With Boltzmann equation in r2SCAN, we obtain for VCuTlCs₂Te₄ (space group No. 33) (remark: without scattering by spins) a lattice thermal conductivity anisotropy ratio κ_max/κ_min at 300 K (BTE, r2SCAN) of 1.84, a lattice thermal conductivity along the least conductive direction at 300 K (BTE, r2SCAN) of 0.20 W m⁻¹ K⁻¹ and an orientationally averaged κ_lat at 300 K from r2SCAN of 0.26 W m⁻¹ K⁻¹.
With Boltzmann equation in r2SCAN, we obtain for FeSm₂LiO₆ (space group No. 14) (remark: without scattering by spins) a lattice thermal conductivity anisotropy ratio κ_max/κ_min at 300 K (BTE, r2SCAN) of 1.68, a lattice thermal conductivity along the least conductive direction at 300 K (BTE, r2SCAN) of 3.41 W m⁻¹ K⁻¹ and an orientationally averaged κ_lat at 300 K from r2SCAN of 4.57 W m⁻¹ K⁻¹.